First-principles data

Formula	Space group	Theory	Remark	Total magnetic moment per formula unit [μ_B]
KLi$_6$TaO$_6$	R$\bar{3}$m	DFT-r2SCAN	-	0.00
anti-CdI2-type dititanium monoxide	-	DFT-PBEsol	-	0.00
TmMnGe	P$\bar{6}$2m	DFT-r2SCAN	4f moments left out	0.00
Sr3Pt	Cmcm	DFT-r2SCAN	-	0.00
CaFeF4	I4/mcm	DFT-PBEsol	other calculations of this phase find no net moment	4.00
TlUO2(HSeO3)(SeO3)	P21/c	DFT-r2SCAN	-	0.00
Na$_2$SiN$_2$	Ibam	DFT-r2SCAN	-	0.00
Ru$_6$Co$_6$CuNi$_3$	Fmm2	r²SCAN+rVV10	another spin order may be lower	15.57